orthorhombic ZnPbPSb in Pmm2, orthorhombic
functional: DFT (PBE)
unit cell volume (4 atoms): 116.3 Å³

chalcostibite CuSbS2 in Pnma
functional: r2SCAN+D4
unit cell volume (16 atoms): 329.1 Å³

trigonal PtZn₂ in P3̄m1, trigonal
functional: HISS
cell volume V (3 atoms): 44.51 Å³

Ni5GeP2 in Immm
functional: r2SCAN meta-GGA
unit cell volume: 189.0 Å³
number of atoms in the cell: 16

ilmenite AgSbO3 in R-3
functional: r2SCAN meta-GGA
cell volume V (hexagonal axes): 414.3 Å³
number of formula units Z: 6

tetragonal In₂At₃ in I4₁/amd, tetragonal
functional: DFT (PBEsol)
volume of the conventional unit cell (Z = 4): 768.7 Å³
volume per atom: 38.43 Å³

orthorhombic MgLa₂O₄ in Imma, orthorhombic
functional: r2SCAN+D3(BJ)-ATM
cell volume: 439.1 Å³
number of atoms in the cell: 28

hexagonal Ba₃Al₅ in P6₃/mmc, hexagonal
functional: r2SCAN meta-GGA
volume of the conventional unit cell: 481.9 Å³
number of atoms in the cell: 16

rhombohedral Mg₃HgZn₄S₈ in R3m, rhombohedral
functional: DFT (PBEsol)
cell volume (hexagonal axes): 1015 Å³
number of formula units Z: 3
volume per atom: 21.15 Å³

tetragonal BeSiP₂ in I4̄2d, tetragonal
functional: r2SCAN meta-GGA
unit cell volume (Z = 4): 266.7 Å³

triclinic Au₄Se₄BrCl₃ in P1, triclinic
functional: r2SCAN+D3(BJ)
volume of the unit cell (12 atoms): 319.7 Å³

orthorhombic MoNbAg₂Al₄ in Pmm2, orthorhombic
functional: PET-MAD-S 1.6 (machine-learned potential)
volume of the conventional unit cell (Z = 1): 128.0 Å³

TlAlPAs in Pmn21
functional: DFT (PBEsol)
conventional cell volume: 197.2 Å³
number of atoms in the cell: 8
volume per atom: 24.65 Å³

orthorhombic Ca₂CrNiO₅ in Ima2, orthorhombic
functional: PBE+U
unit cell volume (Z = 4): 460.1 Å³

monoclinic RhSeBr in C2/m, monoclinic
functional: r2SCAN+rVV10
cell volume: 270.2 Å³
number of atoms in the cell: 12

monoclinic C₃H₉Br₂IS in C2/c, monoclinic
functional: PET-MAD-S 1.6 (machine-learned potential)
unit cell volume: 2045 Å³
number of formula units Z: 8

zinc-blende AlP in F-43m
functional: r2SCAN meta-GGA
conventional cell volume: 164.7 Å³
number of formula units Z: 4

SnSiO4 in P21
functional: rigid-ion Morse (force field)
remark: doubtful: it relaxed to a cell whose proportions differ from the given one's by over 8%
volume of the conventional unit cell: 174.1 Å³
number of atoms in the cell: 12

Ba2CuAsBi in Cmc21
functional: r2SCAN meta-GGA
unit cell volume: 666.5 Å³
number of atoms in the cell: 20

Fe2TlS2 in I4/mmm
functional: r2SCAN meta-GGA
unit cell volume: 174.1 Å³
number of formula units Z: 2

monoclinic CdPbHg₄Zn₂Te₈ in Cm, monoclinic
functional: r2SCAN meta-GGA
cell volume: 1082 Å³
number of atoms in the cell: 32

cubic InN in F4̄3m, cubic
functional: r2SCAN+D4
volume of the unit cell: 124.4 Å³
number of atoms in the cell: 8
volume per atom: 15.54 Å³

tetragonal Mg₅STe₄ in I4̄m2, tetragonal
functional: PET-OMat-S+D3(BJ) (machine-learned potential)
cell volume V: 609.3 Å³
number of formula units Z: 2

tetragonal Mn₆ZnGaC₂ in P4/mmm, tetragonal
functional: DFT (PBEsol)
unit cell volume (10 atoms): 107.9 Å³